compound  symmetry  case  theory  remark  result  measured
rock-salt ZnO  -  uniaxial ε_[111] = -1.5%, ε⊥ = 0  mBJ  doubtful  harmonic mean of the directional hole effective masses 0.935 mₑ  unstrained ZnO (wurtzite, P63mc): hole mass 0.59 m_e
Sr2AuP  R3m, #160  -  rMS-RPBEl  -  harmonic mean of the directional hole effective masses 1.621 mₑ; relative energy vs. the Fm-3m polymorph 10.13 meV atom⁻¹  -
AsTeBr  P63mc, #186  -  PBEsol+D3(BJ)  -  harmonic mean of the directional hole effective masses 0.436 mₑ  -
SnBi4S7  P-3m1, #164  -  r2SCAN+rVV10  doubtful  harmonic mean of the directional hole effective masses 0.675 mₑ  -
GeSSe  P-3m1, #164  -  SCAN  doubtful: the gap is so narrow that the bands may be inverted  harmonic mean of the directional hole effective masses 0.494 mₑ  -
C12H18Cd2Cl4N6Se2  P-1, #2  -  r2SCAN+D3(BJ)  doubtful  harmonic mean of the directional hole effective masses 2.972 mₑ  -
Pt2SnGeO2  Pc, #7  superlattice, 2/2 stacking  DFT-r2SCAN  -  harmonic mean of the directional hole effective masses 1.593 mₑ  -
Na2MgZrSeS3  Pm, #6  -  DFT-PBEsol  -  harmonic mean of the directional hole effective masses 0.594 mₑ; isotropic shear modulus μ (Hill approximation) 30.77 GPa; polycrystalline Young's modulus (Hill) 76.64 GPa; νH 0.245; longitudinal acoustic velocity (polycrystalline average) 5.173 km s⁻¹  -